TaVMn2Fe2Ge2 (P-4m2) / r²SCAN / mean-field ordering temperature 1320 K / Curie–Weiss temperature -426 K
Cs2TcI6 (Fm-3m) / r2SCAN+rVV10 / mean-field ordering temperature 24 K / Curie–Weiss temperature -71 K / magnon energy bandwidth 8.2 meV / maximum magnon propagation speed 7.1 km s⁻¹
Ca2RhIrZn intermetallic (Imm2) / r²SCAN / mean-field ordering temperature 197 K / Curie–Weiss temperature 196 K / magnon energy bandwidth 603 meV
brackebuschite (Pb2MnV2O8(OH)) / r2SCAN+U / mean-field ordering temperature 108 K / Curie–Weiss temperature 108 K / magnon energy bandwidth 28 meV
Zr4FeRu3 (P4/mmm) / r²SCAN / mean-field ordering temperature 624 K / Curie–Weiss temperature 622 K
Ba4LuRe2O12 (barium lutetium rhenium oxide) (R-3m) / r²SCAN / mean-field ordering temperature 186 K / Curie–Weiss temperature 186 K / magnon energy bandwidth 313 meV
C16H18Cu3N2O18P4 (P-1) / r2SCAN+rVV10 / mean-field ordering temperature 107 K / Curie–Weiss temperature -98 K / magnon energy bandwidth 47 meV / maximum magnon propagation speed 33 km s⁻¹
Sc10Sn3As3 (P-62m) / r²SCAN / mean-field ordering temperature 76 K / Curie–Weiss temperature 48 K / maximum magnon propagation speed 40 km s⁻¹